DFT results

Pd4PtCu7 in P-3m1, #164 by r²SCAN → modulus of rigidity 65.5 GPa, E-modulus 175 GPa, Poisson's ratio ν 0.34, ρ 11.2 g/cc, bulk modulus B 179 GPa, universal anisotropy index (5G_V/GR + KV/KR − 6) 1.0
CdSiP2 in I-42d by r²SCAN → modulus of rigidity 42.5 GPa, E-modulus 109 GPa, Poisson's ratio ν 0.28, ρ 3.96 g/cc, bulk modulus B 83.0 GPa, universal anisotropy index (5G_V/GR + KV/KR − 6) 0.72 [experiment: density = 4 g/cm³ (chalcopyrite), bulk modulus = 97 GPa (chalcopyrite)]
Re3Co in Pm-3n, #223 by GGA-PBEsol → modulus of rigidity 132 GPa, E-modulus 354 GPa
BiPd2F8 in C2/m, #12 by r²SCAN+rVV10 → modulus of rigidity 16.3 GPa, E-modulus 43.9 GPa, Poisson's ratio ν 0.35, ρ 6.01 g/cc, bulk modulus B 36.5 GPa, universal anisotropy index (5G_V/GR + KV/KR − 6) 4.0
Cu4HfSe4 in I-42m, #121 by r²SCAN → modulus of rigidity 31.4 GPa, E-modulus 81.4 GPa, Poisson's ratio ν 0.30, ρ 6.68 g/cc, bulk modulus B 66.2 GPa, universal anisotropy index (5G_V/GR + KV/KR − 6) 0.14
Y2HfO5 in Cmcm, #63 by r²SCAN → modulus of rigidity 51 GPa, E-modulus 139 GPa
HfZrGeC in P-6m2, #187 by r²SCAN → modulus of rigidity 98.7 GPa, E-modulus 245 GPa, Poisson's ratio ν 0.24, ρ 9.08 g/cc, bulk modulus B 159 GPa, universal anisotropy index (5G_V/GR + KV/KR − 6) 0.07
CaRh2O4 in Pnma, #62 by r²SCAN → modulus of rigidity 88 GPa, E-modulus 230 GPa